Within PBE, TaRu11 (space group R32) is found to have a volume of the unit cell (hexagonal axes) of 507.1 Å³ and a number of atoms in the cell of 36. Within r2SCAN+D4, AgSbTe<sub>3</sub> (space group R-3m) is found to have a conventional cell volume (hexagonal axes, 30 atoms) of 871.2 Å³ and a volume per atom of 29.04 Å³. Co<sub>5</sub>Ir<sub>3</sub>Nb<sub>4</sub> (space group P2/m) was studied in PET-OMat-S (machine-learned potential), where its cell volume V equals 168.2 Å³, its number of atoms in the cell equals 12 and its volume per atom equals 14.02 Å³. Within PBE, CaO<sub>6</sub>Ta<sub>2</sub> (space group Fm-3m) is found to have a unit-cell volume of 499.6 Å³ and a number of formula units Z of 4. Within LDA, C<sub>2</sub>GePb (space group R3m) is found to have a unit cell volume (hexagonal axes) of 173.6 Å³ and a number of formula units Z of 3. Ag<sub>2</sub>Au<sub>5</sub> (space group R-3m) was studied in PET-OMat-S (machine-learned potential), where its cell volume (hexagonal axes) equals 375.5 Å³, its number of formula units Z equals 3 and its volume per atom equals 17.88 Å³. Within SevenNet-0 (machine-learned potential), Al<sub>2</sub>PSb (space group F-43m) is found to have a unit cell volume of 1589 Å³ and a number of atoms in the cell of 64. Within rev-vdW-DF2, Hf<sub>3</sub>Se<sub>8</sub>Ti (space group R-3m) is found to have a conventional cell volume (hexagonal axes) of 891.9 Å³, a number of atoms in the cell of 36 and a volume per atom of 24.78 Å³. Within MACE-MPA-0 (machine-learned potential), IrPt (space group P-3m1) is found to have a cell volume V of 120.7 Å³, a number of atoms in the cell of 8 and a volume per atom of 15.09 Å³. Pt (space group Fm-3m) was studied in r²SCAN, where its volume of the conventional unit cell equals 61.16 Å³ and its number of atoms in the cell equals 4. CGe<sub>4</sub>Si<sub>4</sub>Sn (space group I-4m2) was studied in GFN1-xTB (tight binding), where its volume of the unit cell (20 atoms) equals 417.9 Å³. NbO<sub>6</sub>Pb<sub>2</sub>Zr (space group R3m) was studied in PBEsol, where its unit cell volume (hexagonal axes, Z = 3) equals 415.2 Å³. Within MACE-MPA-0 (machine-learned potential), Ag<sub>7</sub>Au<sub>3</sub> (space group C2/m) is found to have a cell volume of 359.3 Å³, a number of atoms in the cell of 20 and a volume per atom of 17.97 Å³. Co<sub>3</sub>NiPtRu<sub>5</sub> (space group P4mm) was studied in MACE-MPA-0 (machine-learned potential), where its cell volume V equals 129.2 Å³, its number of formula units Z equals 1 and its volume per atom equals 12.92 Å³. SnSi (space group P63mc) was studied in PET-OMAD-S (machine-learned potential), where its cell volume V equals 107.5 Å³, its number of atoms in the cell equals 4 and its volume per atom equals 26.88 Å³. rock-salt NSc (space group Fm-3m) was studied in PET-OMat (a learned potential that was trained on PBE), at its own relaxed structure and not DFT's, where its unit cell volume equals 92.24 Å³ and its number of formula units Z equals 4. In<sub>2</sub>Te<sub>5</sub> (space group I4/m) was studied in HSE06, where its unit-cell volume (14 atoms) equals 503.5 Å³. Within SevenNet-l3i5+D3(BJ) (machine-learned potential), C<sub>46</sub>H<sub>26</sub>Br<sub>6</sub>N<sub>8</sub>O<sub>12</sub> (space group P-1) is found to have a unit cell volume of 1085 Å³, a number of atoms in the cell of 98 and a volume per atom of 11.07 Å³. Br<sub>3</sub>Cs<sub>2</sub>I<sub>3</sub>S (space group R3m) was studied in PBEsol, where its cell volume V (hexagonal axes) equals 981.9 Å³ and its number of formula units Z equals 3. Within r2SCAN+D4, ClN<sub>3</sub>S<sub>4</sub> (space group P2<sub>1</sub>/m) is found to have a cell volume (16 atoms) of 329.3 Å³. Within LDA, ZrMnPd6 (space group P4/mmm) is found to have a unit cell volume of 116.5 Å³ and a number of atoms in the cell of 8. Within r²SCAN, Ru<sub>4</sub>VZr<sub>5</sub> (space group P4/mmm) is found to have a volume of the conventional unit cell (Z = 1) of 176.9 Å³. HKMnO<sub>10</sub>P<sub>3</sub> (space group P-1) was studied in r2SCAN+U, where its conventional cell volume (32 atoms) equals 422.1 Å³. Within r2SCAN+D3, elpasolite Cl<sub>6</sub>Cs<sub>2</sub>FeNa is found to have a volume of the unit cell (40 atoms) of 1088 Å³.